Calculated properties

compound	symmetry	method	magnetic moment [μB/formula unit]
Mn₅Pd₆Ag	Immm	DFT (r2SCAN)	0.00